Calculated properties

1. K3SbO4 (space group P2/c): DFT-r2SCAN total moment μ_tot 0.00 μB per formula unit